Compound, Space group, Method, Result, experimental value
cubic CoK2N6NaO12, Fm-3, r2SCAN+U shifted to the HSE06 gap, long-wavelength refractive index 1.82; electronic part of the relative permittivity (εel) 3.30; n(589 nm) 1.88; Abbe number Vd 18; direct absorption edge (α = 1 μm⁻¹) 4.47 eV; computed offset of the absorption onset above the band gap 0.11 eV, refractive index = 1.73
tetragonal InRh5Y2Zn2, P4/mbm, r2SCAN, bandwidth of hyperbolic dispersion 0.00 eV; average interband contribution to Im(ε) in the 800–2500 nm range 33, -
SrPdIn3, Pnma, r2SCAN, Sr 4d partial density of states at the Fermi level per eV per Sr atom 0.40; Pd 4d partial density of states at the Fermi level per eV per Pd atom 0.19; In 5s partial density of states at the Fermi level per eV per In atom 0.053; In 5p partial density of states at the Fermi level per eV per In atom 0.35, -
CoCu2, P-3m1, PET-OMat-S (machine-learned potential), largest normal-mode wavenumber at the simulation cell's Brillouin-zone center 267.0 1/cm, -